Task: estimate the r²SCAN result for Ba3InIrO9Ru (space group P6_3mc).
Answer: root mean square atomic displacement (Ba, ∥ c, 298 K) 0.091 Å, √⟨u_⊥c²⟩ of Ba at 298 K 0.083 Å, root mean square atomic displacement (In, ∥ c, 298 K) 0.059 Å, √⟨u_⊥c²⟩ of In at 298 K 0.059 Å, root mean square atomic displacement (Ru, ∥ c, 298 K) 0.057 Å and √⟨u_⊥c²⟩ of Ru at 298 K 0.058 Å

Q: What does r2SCAN+SOC give for electrons in CaGa2S4 (space group Cccm)?
A: The absolute Seebeck coefficient S(T = 600 K) at doping level N = 1e+18 cm⁻³ is -599 μV/K, the absolute Seebeck coefficient S(T = 600 K) at doping level N = 1e+19 cm⁻³ is -403 μV/K, the absolute Seebeck coefficient S(T = 600 K) at doping level N = 1e+20 cm⁻³ is -219 μV/K and the absolute Seebeck coefficient S(T = 600 K) at doping level N = 1e+21 cm⁻³ is -66 μV/K.